DFT results

compound  space group  case  theory  result
YCuBaSe3  P2_1/m  -  PET-MAD-S 1.6 (machine-learned potential)  lowest optical phonon at the zone centre (negative if imaginary) 44.88 cm⁻¹; mean lattice thermal conductivity at 300 K 1.370 W/(m K); mean lattice thermal conductivity at 300 K with a single isotope of each element 1.378 W/(m K)
AlRhPt2  P4/mmm  -  HSE06  lowest optical phonon at the zone centre (negative if imaginary) 96.94 cm⁻¹
SrAg2Se2  P-3m1  -  r2SCAN  lowest optical phonon at the zone centre (negative if imaginary) 50.74 cm⁻¹
Ga3BiTe6  R3m  on the lattice of BiSb3Te6  rVV10  lowest optical phonon at the zone centre (negative if imaginary) -59.10 cm⁻¹